First-principles data

* CuHgO2 in C2/m, start: HSE06: spin-polarised G₀W₀@HSE06 E(lowest unoccupied d) − E_CBM (G₀W₀/HSE06) 0.55 eV
* Ag2MnSiS4 in I-4, start: HSE06: spin-polarised G₀W₀@HSE06 E(lowest unoccupied d) − E_CBM (G₀W₀/HSE06) 1.11 eV